| formula | space group | case | functional | remark | result |
|---|---|---|---|---|---|
| orthorhombic Zn$_{2}$NBr | #62 | - | r2SCAN | - | hull distance 0.0 meV atom⁻¹; cohesion energy 2.78 eV per atom; crystallographic density D$_{x}$ 5.16 g/cm3 |
| ThCr2Si2-type BaPd$_{2}$As$_{2}$ | - | - | LDA | - | DOS near E$_{F}$ (about ±0.2 eV) 0.432 states/eV per atom |
| cubic HfTaNbIr | #216 | - | r2SCAN | - | compression modulus 213 GPa |
| Zr5Al3C | P63/mcm | (20-21) surface | r2SCAN | - | surface energy γ 1.96 J/m² |
| tetragonal MgTiZn$_{2}$ | #123 | lithium substituting for zinc, 1 in 16 | optB88-vdW | doubtful: it includes the strain energy of another functional's geometry | substitution energy E$_{sub}$ 0.63 eV |
| monoclinic SbO$_{2}$F | #9 | holes | r2SCAN+SOC | The holes are so heavy that they may hop rather than move in bands, which the calculation assumes | thermopower S with 1e+18 carriers/cm³ at 300 K 768 μV/K; thermopower S with 1e+19 carriers/cm³ at 300 K 569 μV/K; thermopower S with 1e+20 carriers/cm³ at 300 K 373 μV/K; thermopower S with 1e+21 carriers/cm³ at 300 K 192 μV/K |
| monoclinic K$_{2}$Bi(CO$_{3}$)(PO$_{4}$) | #11 | - | r2SCAN | - | average volume of potassium atoms by Bader partitioning 19.7 Å³; average volume of bismuth atoms by Bader partitioning 19.9 Å³; average volume of carbon atoms by Bader partitioning 3.5 Å³; average volume of phosphorus atoms by Bader partitioning 2.9 Å³; average volume of oxygen atoms by Bader partitioning 17.0 Å³ |
| tetragonal Ca$_{2}$Pt$_{4}$SnSi$_{3}$ | #115 | - | r2SCAN | - | ε′(633 nm) -10; imaginary relative permittivity (2nk) at 633 nm 16 |
| hexagonal CsGdTe$_{2}$ | #194 | - | r2SCAN+rVV10 | - | hull distance 0.0 meV atom⁻¹; cohesion energy 4.17 eV per atom; crystallographic density D$_{x}$ 5.74 g/cm3; ΔE$_{f}$ with SOC -1.642 eV per atom |
| FeCoB | Fmmm | (031) surface | PBEsol | - | surface energy γ 3.18 J/m² |
| triclinic ScPSe$_{4}$ | #2 | - | HSE06 | - | calculated E$_{g}$ (direct) 1.82 eV; calculated SOC-corrected band gap 1.73 eV |
| orthorhombic Ca$_{2}$CdO$_{3}$ | #71 | - | HSE06 | - | calculated electronic band gap 3.57 eV |
| monoclinic Sc$_{4}$Bi$_{2}$AsSe | #10 | - | r2SCAN | - | ħω_p 3.34 eV; v$_{F}$,rms 5.33 ×10⁵ m/s; ρ$_{0}$ × λ 24.2 ×10⁻¹⁶ Ω m²; smallest principal plasma frequency 2.95 eV; highest plasma frequency ω$_{p}$ in any direction 3.54 eV; resistivity–mean free path product along the best axis 22.3 ×10⁻¹⁶ Ω m² |
| hydrohalite (NaCl·2H$_{2}$O) | - | electrons | r2SCAN+SOC | - | highest power factor normalised by the relaxation time at 300 K 2.9 ×10¹⁰ W/(m K² s); highest power factor normalised by the relaxation time at 600 K 8.0 ×10¹⁰ W/(m K² s); highest power factor normalised by the relaxation time at 900 K 15 ×10¹⁰ W/(m K² s) |
| orthorhombic Ho$_{5}$PdBi$_{2}$ | #62 | - | r2SCAN+rVV10 | - | first-neighbor distance r(Ho–Pd) 2.81 Å; first-neighbor distance r(Ho–Bi) 3.13 Å |
| InSnAsSe | P3m1 | - | r2SCAN+rVV10 | - | average volume of indium atoms by Bader partitioning 24.2 Å³; average volume of tin atoms by Bader partitioning 27.9 Å³; average volume of arsenic atoms by Bader partitioning 31.1 Å³; average volume of selenium atoms by Bader partitioning 33.3 Å³ |
| tetragonal Ni$_{2}$AgZn | #123 | at 6 GPa | SOGGA | - | lowest ω$_{opt}$(Γ) (< 0 if imaginary) 149.6 cm⁻¹ |
| hexagonal Ca$_{3}$C$_{3}$Se | #187 | - | r2SCAN | - | maximum longitudinal piezoelectric stress coefficient 0.68 C/m²; maximum d$_{33}$ over all directions 13.4 pC/N; highest piezoelectric d constant for shear deformation 26.9 pC/N; magnitude of the hydrostatic piezoelectric coefficient d$_{h}$ 0.0 pC/N; longitudinal piezoelectric g constant maximised over direction 105 mV m/N; (k_t²)_max 3.6 % |
| cubic ZnS (110) covered by tetragonal Sr$_{3}$Ti$_{2}$O$_{7}$ (001), lattice match 2 | - | - | r2SCAN+rVV10 | - | ideal work of separation 0.570 J/m²; minimum distance across the interface d$_{min}$ 1.91 Å; interface dipole -1.94 eV |
| InB3P2Sb2 | C2 | - | PBEsol | - | lowest ω$_{opt}$(Γ) (< 0 if imaginary) 92.56 cm⁻¹ |
| orthorhombic Cd$_{3}$STe$_{2}$ | #44 | -1% biaxial strain in the (001) plane | DD-RSH-CAM | - | calculated electronic band gap 1.61 eV |
| monoclinic La$_{2}$Cu$_{2}$O$_{5}$ | #12 | at 600 K | r2SCAN | - | frequency below which phonons contribute 50% of κ$_{L}$ in 100 nm grains 74 cm⁻¹; frequency below which phonons contribute 90% of κ$_{L}$ in 100 nm grains 303 cm⁻¹ |
| tetragonal K$_{2}$TeBr$_{4}$I$_{2}$ | #87 | - | SCAN | - | volume per atom 36.6 A^3/atom |
| rhombohedral GaAl$_{4}$PAs$_{4}$ | #160 | +3.38% shear strain between [1-100] and [11-20] | PBEsol | - | directionally averaged hole effective mass (harmonic mean) 0.212 m0; E(ε) − E(0) 3.620 meV atom⁻¹; shearing stress 1.530 GPa |
| Y4RhBi | P21/m | - | r2SCAN | - | shear modulus 24.4 GPa; Young's modulus (Y) 63.5 GPa; Poisson coefficient 0.30; crystallographic density D$_{x}$ 6.54 g/cm3; bulk modulus (K) 52.3 GPa |
| tetragonal SrSbSe$_{2}$F | #129 | hydrogen interstitial | the study of a defect (r2SCAN+rVV10, against HSE06's band edges) | - | defect formation energy for a midgap Fermi level, minimized over the allowed atomic chemical potentials 0.08 eV |
| rhombohedral In$_{3}$AlP$_{4}$ | #160 | - | GFN1-xTB (tight binding) | - | lowest ω$_{opt}$(Γ) (< 0 if imaginary) 38.20 cm⁻¹ |
| Ca5CuIn4 | P4/mmm | - | r2SCAN | - | interband contribution to ε$_{2}$ at 0.5 eV 46; interband contribution to ε$_{2}$ at 0.75 eV 21; interband contribution to ε$_{2}$ at 1 eV 13; interband contribution to ε$_{2}$ at 1.25 eV 13; interband contribution to ε$_{2}$ at 1.5 eV 14; interband contribution to ε$_{2}$ at 2 eV 9.7 |
| orthorhombic LaBi$_{3}$ | #63 | - | r2SCAN+rVV10 | - | absorption cross section per unit volume of a small sphere in water from 400 to 700 nm 18 μm²/μm³; absorption cross section per unit volume of a small sphere in water from 700 to 1350 nm 3.4 μm²/μm³ |
| C14H16Cl2GaNP2S2 | P-1 | - | r2SCAN+rVV10 | - | formation energy per atom -0.22 eV per atom |
| tetragonal YAgGa$_{5}$ | #123 | - | r2SCAN | - | unscreened Drude ħω_p 6.36 eV; lowest unscreened intraband plasma energy over electric-field directions 5.17 eV; first (lowest) plasmon energy 13.74 eV; plasmonic figure of merit −ε′/ε″ at 633 nm 0.43; solar absorptance α$_{s}$ (opaque) 27 %; visible light transmittance of a 10 nm film 16 % |
| C-type Sc$_{2}$O$_{3}$(110) surface | - | terminated by Sc over 3 O, from the bulk band edges | HSE06 | - | surface IP 6.44 eV |